DFT results

Compound; Space group; Method; Result
Na2Pb3PaSe6; C2/m; r2SCAN+rVV10; "EFG V_zz (Na) -0.162 ×10²¹ V/m²; sodium electric field gradient (EFG) asymmetry parameter 0.71; magnitude of C_Q(Na) 0.407 MHz; highest ν_NQR(Na) 0.220 MHz"
Ca6ZnIn5; Cmmm; r2SCAN meta-GGA; "EFG V_zz (Zn) 0.71 ×10²¹ V/m²; zinc electric field gradient (EFG) asymmetry parameter 0.12; magnitude of C_Q(Zn) 2.10 MHz; highest ν_NQR(Zn) 0.627 MHz"
CaAl6(SO4)4(OH)12; R-3m; r2SCAN+rVV10; "EFG V_zz (Ca) -3.19 ×10²¹ V/m²; calcium electric field gradient (EFG) asymmetry parameter 0.00; magnitude of C_Q(Ca) 3.15 MHz; highest ν_NQR(Ca) 0.675 MHz; EFG V_zz (Al) 2.54 ×10²¹ V/m²; aluminum electric field gradient (EFG) asymmetry parameter 0.07"
GaTiSe3; Pnma; r2SCAN+rVV10; "EFG V_zz (Ga) 4.03 ×10²¹ V/m²; gallium electric field gradient (EFG) asymmetry parameter 0.31; magnitude of C_Q(Ga) 16.7 MHz; highest ν_NQR(Ga) 8.46 MHz; EFG V_zz (Ti) -3.17 ×10²¹ V/m²; titanium electric field gradient (EFG) asymmetry parameter 0.59"
W7Mn; R-3m; r2SCAN meta-GGA; "EFG V_zz (Mn) 1.01 ×10²¹ V/m²; manganese electric field gradient (EFG) asymmetry parameter 0.00; magnitude of C_Q(Mn) 8.03 MHz; highest ν_NQR(Mn) 2.41 MHz"
Mg5Ag4In; P4/mmm; r2SCAN meta-GGA; "EFG V_zz (In) -2.53 ×10²¹ V/m²; indium electric field gradient (EFG) asymmetry parameter 0.00; magnitude of C_Q(In) 47.2 MHz; highest ν_NQR(In) 7.86 MHz"
Zr6IrZn; R-3; r2SCAN meta-GGA; "EFG V_zz (Zr) 12.6 ×10²¹ V/m²; zirconium electric field gradient (EFG) asymmetry parameter 0.66; magnitude of C_Q(Zr) 53.4 MHz; highest ν_NQR(Zr) 15.0 MHz; EFG V_zz (Zn) 0.17 ×10²¹ V/m²; zinc electric field gradient (EFG) asymmetry parameter 0.00"
Cu3CrTe2S2; Cmm2; r2SCAN meta-GGA; "EFG V_zz (Cr) 1.21 ×10²¹ V/m²; chromium electric field gradient (EFG) asymmetry parameter 0.58; magnitude of C_Q(Cr) 4.40 MHz; highest ν_NQR(Cr) 2.32 MHz; EFG V_zz (Te) -5.38 ×10²¹ V/m²; tellurium electric field gradient (EFG) asymmetry parameter 0.15"